La4Zr3O12 [P-1], electrons by r2SCAN with spin–orbit coupling => Seebeck coefficient at 300 K and a carrier concentration of 1e+18 cm⁻³ -623 uV/K, Seebeck coefficient at 300 K and a carrier concentration of 1e+19 cm⁻³ -425 uV/K, Seebeck coefficient at 300 K and a carrier concentration of 1e+20 cm⁻³ -228 uV/K, Seebeck coefficient at 300 K and a carrier concentration of 1e+21 cm⁻³ -62 uV/K
orthorhombic cesium potassium phosphide CsKP<sub>3</sub> [Fmmm, orthorhombic] by DFT-r2SCAN => ρ 2.691 g cm⁻³, mean nearest-neighbour (NN) spacing 2.701 angstrom, unit cell dimension a 8.594 angstrom, unit cell dimension b 9.634 angstrom, c lattice constant 15.80 angstrom, ⟨d⟩ from the P site to its 2 NNs 2.149 angstrom
rhombohedral SnSb<sub>2</sub>Te<sub>4</sub> [R-3m, rhombohedral] by r2SCAN+rVV10 => Bader partial charge averaged over Sn sites 0.69 e, Bader partial charge averaged over Sb sites 0.60 e, Bader partial charge averaged over Te sites -0.47 e
orthorhombic tin platinum oxide SnPtO<sub>4</sub> [Cmmm, orthorhombic] by DFT-r2SCAN (remark: doubtful: the gap is so narrow that the bands may be inverted) => effective mass of electrons 0.29 m_e
tetragonal Nb<sub>9</sub>O<sub>21</sub>(PO<sub>4</sub>) [I-4, tetragonal] by DFT-r2SCAN => formation energy per atom -2.9 eV/atom
monoclinic Sr<sub>2</sub>Ge<sub>2</sub>Si [C2/m, monoclinic] by DFT-r2SCAN => CIE L* 69, CIE a* 1, colour coordinate b* -3, chroma in the CIE L*a*b* colour space 3
triclinic C<sub>16</sub>H<sub>13</sub>ClO<sub>2</sub> [P1, triclinic] by r2SCAN+rVV10 => hull distance 220 meV/atom, cohesion energy 5.14 eV/atom, ρ 1.43 g cm⁻³
monoclinic titanium vanadium nitride TiVN [P2<sub>1</sub>/c, monoclinic] by DFT-r2SCAN => formation energy per atom -1.3 eV/atom
La2CuAs3O [Pnma] by DFT-r2SCAN => atomic volume 21 Å³/atom
orthorhombic intermetallic LaAu [Cmcm, orthorhombic] by DFT-r2SCAN => atomic volume 28 Å³/atom
monoclinic ordered BaGa<sub>1.5</sub>Al<sub>0.5</sub> [Cm, monoclinic] by DFT-r2SCAN => occupation n_5p per Ba atom 5.9, centroid of the occupied Ba 5p PDOS (E<sub>F</sub> = 0) -14.07 eV, occupation n_4s per Ga atom 1.3, centroid of the occupied Ga 4s PDOS (E<sub>F</sub> = 0) -6.29 eV, occupation n_4p per Ga atom 2.5, centroid of the occupied Ga 4p PDOS (E<sub>F</sub> = 0) -2.46 eV
Cu2ZnGa [Pmmn] by DFT-r2SCAN => unscreened Drude plasma energy 8.34 eV, minimum unscreened plasma energy over polarizations 8.18 eV, lowest plasmon excitation energy 14.56 eV, solar absorptance of an opaque sample 27 %, luminous transmittance of a 10 nm thick film 20 %, spectral width of the hyperbolic regime 0.00 eV
orthorhombic barium strontium oxide Ba<sub>2</sub>SrO<sub>3</sub> [Fddd, orthorhombic], CB electrons by r2SCAN with spin–orbit coupling => Seebeck coefficient at 900 K and a carrier concentration of 1e+18 cm⁻³ -657 uV/K, Seebeck coefficient at 900 K and a carrier concentration of 1e+19 cm⁻³ -458 uV/K, Seebeck coefficient at 900 K and a carrier concentration of 1e+20 cm⁻³ -263 uV/K, Seebeck coefficient at 900 K and a carrier concentration of 1e+21 cm⁻³ -91 uV/K
PdAu2F6 [P-1], electrons by HSE06 with spin–orbit coupling => Seebeck coefficient at 300 K and a carrier concentration of 1e+18 cm⁻³ -638 uV/K, Seebeck coefficient at 300 K and a carrier concentration of 1e+19 cm⁻³ -440 uV/K, Seebeck coefficient at 300 K and a carrier concentration of 1e+20 cm⁻³ -244 uV/K, Seebeck coefficient at 300 K and a carrier concentration of 1e+21 cm⁻³ -81 uV/K
Ta3As [Pm-3n] by DFT-PBEsol (remark: without LO-TO splitting) => top zone-centre optical mode 239 cm-1
monoclinic chromium palladium phosphide Cr<sub>3</sub>PdP<sub>4</sub> [Pm, monoclinic] by DFT-r2SCAN => formation energy per atom -0.5 eV/atom